At the r²SCAN+rVV10 with HSE06 band edges level, AgAlSe2(110)/MgGeAs2(110) (remark: not checked against measurements) shows a barrier height for holes going from the film to the substrate of -0.80 eV and a barrier height for electrons going from the substrate to the film of -0.01 eV.
According to r²SCAN+rVV10 with HSE06 band edges, rhombohedral InSe(0001)/Li2S(111) has a barrier height for holes going from the film to the substrate of -0.45 eV and a barrier height for electrons going from the substrate to the film of -3.65 eV.
At the r²SCAN+rVV10 with HSE06 band edges level, InGa3N4(010) [wurtzite (11-20)]/hexagonal GaN(11-20) shows a barrier height for holes going from the film to the substrate of 0.27 eV and a barrier height for electrons going from the substrate to the film of -0.75 eV.
At the r²SCAN+rVV10 with HSE06 band edges level, In2S3(001)/InGaP2(001) [zincblende (100)] shows a barrier height for holes going from the film to the substrate of -0.27 eV and a barrier height for electrons going from the substrate to the film of -0.12 eV.
At the r²SCAN+rVV10 with HSE06 band edges level, Na2Se(111)/SnSe(100) (Pnma) shows a barrier height for holes going from the film to the substrate of -0.569 eV and a barrier height for electrons going from the substrate to the film of 1.40 eV.
According to r²SCAN+rVV10 with HSE06 band edges, La2Pd2O5(100)/Si(111) has a barrier height for holes going from the film to the substrate of -1.58 eV and a barrier height for electrons going from the substrate to the film of 0.168 eV.
At the r²SCAN+rVV10 with HSE06 band edges level, I41/amd TiO2(112) on F-43m GaAs(110) shows a barrier height for holes going from the film to the substrate of -3.42 eV and a barrier height for electrons going from the substrate to the film of -1.13 eV.
At the r²SCAN+rVV10 with HSE06 band edges level, P-3m1 La2O2Se(01-11) on R-3m KLaO2(10-14), fit 2 shows a barrier height for holes going from the film to the substrate of 1.19 eV and a barrier height for electrons going from the substrate to the film of -0.676 eV.